Calculated properties

rhombohedral Cr1 O3 V1 (R3c); r2SCAN+rVV10; density: 5.16 g/cm³; energy above competing phases: 10 meV/atom